{"formula": "intermetallic Y3Mn2Co4", "sg": "I41/amd, No. 141", "xc": "r²SCAN", "conventional cell volume [Å³]": 592.2, "number of formula units Z": 4}